Calculated properties

With r²SCAN with hybrid band edges, we obtain for Zr0.9Dy0.1O1.95 deposited on 4H-SiC (remark: a learned potential made the glass; 4f levels left out) a barrier height for holes going from the semiconductor to the insulator of 2.035 eV.

Calculations on the crystalline Pd/Al2O3 interface, with 7 O/nm² at the interface with r²SCAN with HSE06 band edges (remark: a learned potential made the glass; doubtful) yield a φ_Bp of 1.834 eV.